* HfNb3PdIn (P1): PBEsol volume 18 Å³/atom
* Mn0.5Nb0.5B2 (P6/mmm), statistically disordered mixed crystal: r2SCAN volume 9 Å³/atom
* monoclinic SrGa2BiAs (C2/m): r2SCAN+rVV10 volume 27 Å³/atom
* RhCu3 (Pmm2): AM05 volume 12 Å³/atom